First-principles data

Mg₂AuGa₂ [C2/m, #12] was studied in r2SCAN, where its computed energy gap including spin-orbit interaction equals 0.00 eV.

V(N)-V(Ga) in wurtzite gallium mononitride was studied in r2SCAN, where its lowest energy found relative to the nearest-neighbour configuration for defects 3.23 Å apart in charge state 0 equals 1.58 eV.

C₁₁H₁₂N₄O₈Zn₂ [P-1, #2] was studied in r2SCAN+rVV10, where its elastic stiffness C44 equals 9.0 GPa, its elastic stiffness C55 equals 8.2 GPa, its elastic stiffness C66 equals 11.3 GPa, its elastic stiffness C14 equals 2.1 GPa, its elastic stiffness C15 equals -4.9 GPa and its elastic stiffness C16 equals 2.1 GPa.

Ba₂PrInSe₅ [Cmc2₁, #36] was studied in r2SCAN+rVV10 shifted to the HSE06 gap (remark: 4f levels left out), where its computed absorption threshold measured from the band-gap energy equals 0.16 eV, its direct absorption edge (α = 10 μm⁻¹) equals 3.28 eV, its direct optical absorption coefficient α at λ = 589 nm equals 1.5 per μm and its ideal PCE at 0.5 μm absorber thickness (direct transitions only) equals 20.3 %.

Y10Rh3Pd27 [I4/m] was studied in PBEsol, where its volume per atom equals 16.6 Å^3/atom.

Within r2SCAN with HSE06 band edges, Mg(Sn) in chalcopyrite MgSnP₂ (growth conditions giving the lowest defect formation energy) (remark: further charges may be stable) is found to have an energy of defect formation with the Fermi level at the gap centre of 1.67 eV.

Within r2SCAN with HSE06 band edges, La(Sr) in strontianite (strontium carbonate) [Pnma, #62] (growth conditions giving the lowest defect formation energy) is found to have an energy of defect formation with the Fermi level at the gap centre of 0.13 eV.

MoSi2N4 on HfNCl was studied in r2SCAN+rVV10 with HSE06 band edges, where its conduction band offset ΔEc (positive if lower in HfNCl) equals 0.608 eV.

Within r2SCAN, Zr₃Tc₂Au [P4/mmm, #123] is found to have an abs. cross section per particle volume (small sphere in water, 400–700 nm) of 9.5 μm²/μm³ and an abs. cross section per particle volume (small sphere in water, 700–1350 nm) of 4.8 μm²/μm³.

YPtSn₃ [I4mm, #107] was studied in r2SCAN, where its computed band-gap energy equals 0.00 eV.

Within r2SCAN, Pd₂Pt₃Ga₂ [C2/m, #12] is found to have a ρλ along the worst axis of 14.3 ×10⁻¹⁶ Ω m².

Within r2SCAN, Ca₂Pt₂O₇ [Fd-3m, #227] is found to have a volumetric mass density of 7.25 g/cm3, a decomposition energy (negative if stable) of 39 meV/atom, an E_coh of 4.81 eV/atom and a total DOS at the Fermi energy of 0.49 per eV per atom.

Within r2SCAN, Ba₂AgIn [P4/mmm, #123] is found to have an ε′(633 nm) of -2.4 and an optical dielectric constant (imaginary part, 633 nm) of 7.3.

Within r2SCAN+rVV10, Ba₃Pd₄Bi₂As₂ [P-3m1, #164] is found to have a plasma frequency of 3.74 eV, an rms band velocity at the Fermi level of 5.64 ×10⁵ m/s, a ρλ of 22.9 ×10⁻¹⁶ Ω m², a minimum plasma energy ħω_p of 0.51 eV, a Drude plasma energy (maximum over directions) of 4.57 eV and a ρλ product along the best axis of 15.4 ×10⁻¹⁶ Ω m².

Th₂Ni₁₇ [P6₃/mmc, #194] was studied in r2SCAN, where its computed energy gap including spin-orbit interaction equals 0.00 eV.

Within r2SCAN, V₂NiGa [P4/mmm, #123] is found to have an average QTAIM atomic volume of V of 11.1 Å³, an average QTAIM atomic volume of Ni of 14.2 Å³ and an average QTAIM atomic volume of Ga of 14.7 Å³.